Simulation summary

SevenNet-l3i5 (machine-learned potential) predicts that Ba3O9TaTi2 (P4/mmm, tetragonal) has a volume of the conventional unit cell of 204.0 Å³ and a number of atoms in the cell of 15.
hybrid DFT (HSE06) predicts that As4In5Sb (R3m, rhombohedral) has a cell volume (hexagonal axes) of 893.3 Å³ and a number of formula units Z of 3.
DFT (PBEsol) predicts that TiRuRhAl (P4mm) has a unit-cell volume (Z = 1) of 54.89 Å³.
r2SCAN+U predicts that AcMn2SnO6 (P1) has a unit cell volume (10 atoms) of 129.4 Å³.
DFT (PBE) gives YScInN3 (P3m1) a volume of the conventional unit cell of 78.55 Å³ and a number of atoms in the cell of 6.
optB88-vdW gives Ti2FeSi2 (C2/m) a volume of the unit cell (Z = 4) of 281.0 Å³ and a volume per atom of 14.05 Å³.
PBE+U predicts that Ca3CrMgO6 (C2/c, monoclinic) has a volume of the unit cell (Z = 4) of 526.7 Å³.
r2SCAN+rVV10 predicts that KTe8Zr4 (R-3m, rhombohedral) has a volume of the conventional unit cell (hexagonal axes) of 1419 Å³, a number of formula units Z of 3 and a volume per atom of 36.38 Å³.